Calculated properties

DFT-r2SCAN predicts that Pd2PtIn (Pmmn) has a plasma frequency of 4.85 eV, a rms Fermi velocity of 6.14 ×10⁵ m/s, a resistivity times mean free path of 13.6 ×10⁻¹⁶ Ω m², a lowest plasma frequency of 4.56 eV, a highest plasma frequency of 5.29 eV and a resistivity times mean free path along best axis of 12.3 ×10⁻¹⁶ Ω m².
DFT-r2SCAN predicts that Ba2Pd3AgIn4 (P-4m2) has a plasma frequency of 3.98 eV, a rms Fermi velocity of 5.32 ×10⁵ m/s, a resistivity times mean free path of 18.0 ×10⁻¹⁶ Ω m², a lowest plasma frequency of 3.33 eV, a highest plasma frequency of 4.27 eV and a resistivity times mean free path along best axis of 15.2 ×10⁻¹⁶ Ω m².
DFT-r2SCAN gives Ti2BiS (R3m) a plasma frequency of 3.78 eV, a rms Fermi velocity of 3.62 ×10⁵ m/s, a resistivity times mean free path of 13.7 ×10⁻¹⁶ Ω m², a lowest plasma frequency of 3.76 eV, a highest plasma frequency of 3.81 eV and a resistivity times mean free path along best axis of 13.2 ×10⁻¹⁶ Ω m².
DFT-r2SCAN gives La3Co2Ga2 (Immm) a plasma frequency of 1.80 eV, a rms Fermi velocity of 1.90 ×10⁵ m/s, a resistivity times mean free path of 32.9 ×10⁻¹⁶ Ω m², a lowest plasma frequency of 1.55 eV, a highest plasma frequency of 2.14 eV and a resistivity times mean free path along best axis of 24.4 ×10⁻¹⁶ Ω m².
DFT-r2SCAN gives LaCo3B (Imma) a plasma frequency of 2.25 eV, a rms Fermi velocity of 2.14 ×10⁵ m/s, a resistivity times mean free path of 24.4 ×10⁻¹⁶ Ω m², a lowest plasma frequency of 1.71 eV, a highest plasma frequency of 2.83 eV and a resistivity times mean free path along best axis of 17.9 ×10⁻¹⁶ Ω m².
r2SCAN+rVV10 predicts that In4Ga2Bi3 (P-1) has a plasma frequency of 5.76 eV, a rms Fermi velocity of 9.81 ×10⁵ m/s, a resistivity times mean free path of 15.5 ×10⁻¹⁶ Ω m², a lowest plasma frequency of 4.81 eV, a highest plasma frequency of 6.38 eV and a resistivity times mean free path along best axis of 13.0 ×10⁻¹⁶ Ω m².
DFT-r2SCAN gives Y3Ga2Si3 (Cmcm) a plasma frequency of 2.64 eV, a rms Fermi velocity of 3.83 ×10⁵ m/s, a resistivity times mean free path of 29.2 ×10⁻¹⁶ Ω m², a lowest plasma frequency of 2.41 eV, a highest plasma frequency of 3.00 eV and a resistivity times mean free path along best axis of 22.8 ×10⁻¹⁶ Ω m².
DFT-r2SCAN predicts that Sc5Rh6Au (Immm) has a plasma frequency of 3.99 eV, a rms Fermi velocity of 5.51 ×10⁵ m/s, a resistivity times mean free path of 18.4 ×10⁻¹⁶ Ω m², a lowest plasma frequency of 3.69 eV, a highest plasma frequency of 4.15 eV and a resistivity times mean free path along best axis of 16.3 ×10⁻¹⁶ Ω m².
DFT-r2SCAN gives NiCu3 (I4/mmm) a plasma frequency of 6.22 eV, a rms Fermi velocity of 6.37 ×10⁵ m/s, a resistivity times mean free path of 8.27 ×10⁻¹⁶ Ω m², a lowest plasma frequency of 6.06 eV, a highest plasma frequency of 6.53 eV and a resistivity times mean free path along best axis of 7.33 ×10⁻¹⁶ Ω m².
r2SCAN+rVV10 gives Ag4Bi3GeTe8 (R-3m) a plasma frequency of 2.56 eV, a rms Fermi velocity of 5.53 ×10⁵ m/s, a resistivity times mean free path of 42.9 ×10⁻¹⁶ Ω m², a lowest plasma frequency of 2.46 eV, a highest plasma frequency of 2.61 eV and a resistivity times mean free path along best axis of 41.4 ×10⁻¹⁶ Ω m².
DFT-r2SCAN predicts that ZrPt5P (P4/mmm) has a plasma frequency of 3.25 eV, a rms Fermi velocity of 4.32 ×10⁵ m/s, a resistivity times mean free path of 23.0 ×10⁻¹⁶ Ω m², a lowest plasma frequency of 2.91 eV, a highest plasma frequency of 3.41 eV and a resistivity times mean free path along best axis of 19.7 ×10⁻¹⁶ Ω m².
DFT-r2SCAN gives SrMgZn2Ga2 (P-3m1) a plasma frequency of 4.93 eV, a rms Fermi velocity of 7.81 ×10⁵ m/s, a resistivity times mean free path of 16.6 ×10⁻¹⁶ Ω m², a lowest plasma frequency of 4.47 eV, a highest plasma frequency of 5.14 eV and a resistivity times mean free path along best axis of 15.4 ×10⁻¹⁶ Ω m².